Simulation summary

Q: What does r2SCAN give for Al₂BAs₃ (Imm2, No. 44)?
A: The unit cell volume (Z = 2) is 235.3 Å³ and the volume per atom is 19.61 Å³.